| compound | symmetry | theory | result |
|---|---|---|---|
| Ti5RhIr4 | #123 | r²SCAN | interband ε2 (0.5 eV) 14; interband ε2 (0.75 eV) 10; interband ε2 (1 eV) 15; interband ε2 (1.25 eV) 18; interband ε2 (1.5 eV) 22; interband ε2 (2 eV) 26 |
| Ti4MnIr | P4/mmm | r²SCAN | interband ε2 (3 eV) 18; interband ε2 (5 eV) 11 |